## Hf4C2BiTe (P-6m2)
r²SCAN results
states at the Fermi level per eV per atom of its element (Hf 5d): 0.38
states at the Fermi level per eV per atom of its element (C 2p): 0.064
states at the Fermi level per eV per atom of its element (Bi 6s): 0.017
states at the Fermi level per eV per atom of its element (Bi 6p): 0.65
states at the Fermi level per eV per atom of its element (Te 5s): 0.006
states at the Fermi level per eV per atom of its element (Te 5p): 0.050

## Sr8Sc (I4/mmm)
r²SCAN results
states at the Fermi level per eV per atom of its element (Sc 3d): 1.40
states at the Fermi level per eV per atom of its element (Sr 4d): 0.83

## NiV2Se6 (C2/m)
r²SCAN+rVV10 results
states at the Fermi level per eV per atom of its element (Ni 3d): 0.30
states at the Fermi level per eV per atom of its element (V 3d): 0.57
states at the Fermi level per eV per atom of its element (Se 4p): 0.14

## La5Al2Sn2 (Cmce)
r²SCAN results
states at the Fermi level per eV per atom of its element (La 5d): 0.57
states at the Fermi level per eV per atom of its element (La 4f): 0.081
states at the Fermi level per eV per atom of its element (Al 3p): 0.70
states at the Fermi level per eV per atom of its element (Sn 5s): 0.010
states at the Fermi level per eV per atom of its element (Sn 5p): 0.52

## Ni14RhPt (Amm2)
r²SCAN results
states at the Fermi level per eV per atom of its element (Ni 3d): 1.03
states at the Fermi level per eV per atom of its element (Rh 4d): 0.83
states at the Fermi level per eV per atom of its element (Pt 5d): 0.50

## UFe2Al10 (Cmcm)
r²SCAN results
states at the Fermi level per eV per atom of its element (U 6d): 0.30
states at the Fermi level per eV per atom of its element (U 5f): 1.85
states at the Fermi level per eV per atom of its element (Fe 3d): 0.85
states at the Fermi level per eV per atom of its element (Al 3p): 0.14

## Sc6SnGe2Te3 (C2/m)
r²SCAN results
states at the Fermi level per eV per atom of its element (Sc 3d): 0.23
states at the Fermi level per eV per atom of its element (Sn 5s): 0.001
states at the Fermi level per eV per atom of its element (Sn 5p): 0.20
states at the Fermi level per eV per atom of its element (Ge 4s): 0.001
states at the Fermi level per eV per atom of its element (Ge 4p): 0.081
states at the Fermi level per eV per atom of its element (Te 5s): 0.001

## NaAg5Cl8 (I-4)
r²SCAN+rVV10 results
states at the Fermi level per eV per atom of its element (Ag 4d): 0.84
states at the Fermi level per eV per atom of its element (Cl 3p): 0.70

## SrPd3Be2 (P6/mmm)
r²SCAN results
states at the Fermi level per eV per atom of its element (Sr 4d): 0.26
states at the Fermi level per eV per atom of its element (Pd 4d): 0.13

## AmPd2Au3 (P6/mmm)
r²SCAN results
states at the Fermi level per eV per atom of its element (Am 6d): 0.22
states at the Fermi level per eV per atom of its element (Am 5f): 2.50
states at the Fermi level per eV per atom of its element (Pd 4d): 0.23
states at the Fermi level per eV per atom of its element (Au 5d): 0.070

## Mg2PdSn2 (I41/amd)
r²SCAN results
states at the Fermi level per eV per atom of its element (Pd 4d): 0.060
states at the Fermi level per eV per atom of its element (Sn 5s): 0.051
states at the Fermi level per eV per atom of its element (Sn 5p): 0.25

## Ba6AuGa2N (P21/c)
r²SCAN results
states at the Fermi level per eV per atom of its element (Ba 5d): 0.32
states at the Fermi level per eV per atom of its element (Au 5d): 0.016
states at the Fermi level per eV per atom of its element (Ga 4s): 0.012
states at the Fermi level per eV per atom of its element (Ga 4p): 0.75
states at the Fermi level per eV per atom of its element (N 2p): 0.065

## Ir5CuZn6 (Cmmm)
r²SCAN results
states at the Fermi level per eV per atom of its element (Ir 5d): 0.86
states at the Fermi level per eV per atom of its element (Cu 3d): 0.14
states at the Fermi level per eV per atom of its element (Zn 3d): 0.029

## Fe4CoGa (P4/mmm)
r²SCAN results
states at the Fermi level per eV per atom of its element (Fe 3d): 0.55
states at the Fermi level per eV per atom of its element (Co 3d): 0.37
states at the Fermi level per eV per atom of its element (Ga 4s): 0.039
states at the Fermi level per eV per atom of its element (Ga 4p): 0.19

## MgAgAl (Pnma)
r²SCAN results
states at the Fermi level per eV per atom of its element (Ag 4d): 0.050
states at the Fermi level per eV per atom of its element (Al 3p): 0.47

## Y9Mg4Ru (P63/mmc)
r²SCAN results
states at the Fermi level per eV per atom of its element (Y 4d): 0.94
states at the Fermi level per eV per atom of its element (Ru 4d): 0.25

## La4AsP2Te (P2/m)
r²SCAN+rVV10 results
states at the Fermi level per eV per atom of its element (Te 5p): 0.053

## MgAlC (R-3m)
r²SCAN+rVV10 results
states at the Fermi level per eV per atom of its element (Al 3p): 0.025
states at the Fermi level per eV per atom of its element (C 2p): 0.018

## CrCoNiGa (F-43m)
r²SCAN results
states at the Fermi level per eV per atom of its element (Cr 3d): 1.14
states at the Fermi level per eV per atom of its element (Co 3d): 0.31
states at the Fermi level per eV per atom of its element (Ni 3d): 0.17
states at the Fermi level per eV per atom of its element (Ga 4s): 0.046
states at the Fermi level per eV per atom of its element (Ga 4p): 0.11

## Hf4NiRu3 (Pmmm)
r²SCAN results
states at the Fermi level per eV per atom of its element (Hf 5d): 0.28
states at the Fermi level per eV per atom of its element (Ni 3d): 0.36
states at the Fermi level per eV per atom of its element (Ru 4d): 0.15

## Ni8IrPt2 (P-1)
r²SCAN results
states at the Fermi level per eV per atom of its element (Ni 3d): 1.05
states at the Fermi level per eV per atom of its element (Ir 5d): 0.69
states at the Fermi level per eV per atom of its element (Pt 5d): 0.51

## YAgZn4 (P6/mmm)
r²SCAN results
states at the Fermi level per eV per atom of its element (Y 4d): 1.20
states at the Fermi level per eV per atom of its element (Ag 4d): 0.045
states at the Fermi level per eV per atom of its element (Zn 3d): 0.009

## SrAu2 (I41/amd)
r²SCAN results
states at the Fermi level per eV per atom of its element (Sr 4d): 0.38
states at the Fermi level per eV per atom of its element (Au 5d): 0.058

## Mg6Rh5Au (Cmmm)
r²SCAN results
states at the Fermi level per eV per atom of its element (Rh 4d): 0.58
states at the Fermi level per eV per atom of its element (Au 5d): 0.094

## Zr6NbRh5 (Immm)
r²SCAN results
states at the Fermi level per eV per atom of its element (Zr 4d): 0.67
states at the Fermi level per eV per atom of its element (Nb 4d): 0.60
states at the Fermi level per eV per atom of its element (Rh 4d): 0.64

## Ti2Fe3Al (P4/mmm)
r²SCAN results
states at the Fermi level per eV per atom of its element (Ti 3d): 0.31
states at the Fermi level per eV per atom of its element (Fe 3d): 0.93
states at the Fermi level per eV per atom of its element (Al 3p): 0.24

## HfNbSnC (P63mc)
r²SCAN results
states at the Fermi level per eV per atom of its element (Hf 5d): 0.55
states at the Fermi level per eV per atom of its element (Nb 4d): 1.30
states at the Fermi level per eV per atom of its element (Sn 5s): 0.042
states at the Fermi level per eV per atom of its element (Sn 5p): 0.23
states at the Fermi level per eV per atom of its element (C 2p): 0.083

## BaYPd2Ga2 (P-3m1)
r²SCAN results
states at the Fermi level per eV per atom of its element (Ba 5d): 0.59
states at the Fermi level per eV per atom of its element (Y 4d): 0.72
states at the Fermi level per eV per atom of its element (Pd 4d): 0.23
states at the Fermi level per eV per atom of its element (Ga 4s): 0.031
states at the Fermi level per eV per atom of its element (Ga 4p): 1.05

## LaCuGaAl2 (Imm2)
r²SCAN results
states at the Fermi level per eV per atom of its element (La 5d): 0.52
states at the Fermi level per eV per atom of its element (La 4f): 0.060
states at the Fermi level per eV per atom of its element (Cu 3d): 0.065
states at the Fermi level per eV per atom of its element (Ga 4s): 0.030
states at the Fermi level per eV per atom of its element (Ga 4p): 0.19
states at the Fermi level per eV per atom of its element (Al 3p): 0.19

## Hf2NiPd3Al2 (P3m1)
r²SCAN results
states at the Fermi level per eV per atom of its element (Hf 5d): 0.85
states at the Fermi level per eV per atom of its element (Ni 3d): 0.31
states at the Fermi level per eV per atom of its element (Pd 4d): 0.15
states at the Fermi level per eV per atom of its element (Al 3p): 0.70

## Sc8FeCo2 (C2/m)
r²SCAN results
states at the Fermi level per eV per atom of its element (Sc 3d): 0.95
states at the Fermi level per eV per atom of its element (Fe 3d): 0.44
states at the Fermi level per eV per atom of its element (Co 3d): 0.75

## AgMgMnCl6 (P-31c)
r²SCAN+U results
states at the Fermi level per eV per atom of its element (Ag 4d): 0.35
states at the Fermi level per eV per atom of its element (Mn 3d): 0.45
states at the Fermi level per eV per atom of its element (Cl 3p): 0.22